Calculated properties

BiIn2Mg2 [No. 127]
functional: r²SCAN+rVV10
volume: 24.8 Å³ per atom